{"compound": "FePd2", "space_group": "I4/mmm", "method": "r²SCAN", "Bader partial charge averaged over Fe sites [e]": 0.78, "Bader partial charge averaged over Pd sites [e]": -0.39}